Simulation summary

Fe$_{14}$CoIn [Cmmm] | PET-OMat-S (machine-learned potential) | volume of the unit cell: 387.0 Å³ | number of formula units Z: 2 | volume per atom: 12.09 Å³
CaGeAs$_{2}$ [I$\bar{4}$2d] | OFR2 | volume of the conventional unit cell: 397.4 Å³ | number of formula units Z: 4
Li$_{2}$GeO$_{3}$ [Cmc2$_{1}$] | r2SCAN | unit cell volume: 253.4 Å³ | number of formula units Z: 4
LiMnGeF7 [Pnn2] | r2SCAN+rVV10 | volume of the conventional unit cell (Z = 4): 444.0 Å³
cubic K$_{2}$SiH$_{6}$ | PBEsol | cell volume: 447.2 Å³ | number of atoms in the cell: 36 | volume per atom: 12.42 Å³
Ru$_{2}$FePd$_{5}$ [I4/mmm] | PBEsol (remark: not the ground state) | cell volume V (Z = 2): 223.2 Å³
YVO$_{3}$ [Imma] | SevenNet-l3i5 (machine-learned potential) | unit cell volume: 238.8 Å³ | number of formula units Z: 4
SrSnO$_{3}$ [Imma] | HSE06 | volume of the conventional unit cell (20 atoms): 265.0 Å³ | volume per atom: 13.25 Å³